Simulation summary

Ce2TeF4 (R-3m); HSE; computed smallest direct band-gap energy E_g,dir: 2.85 eV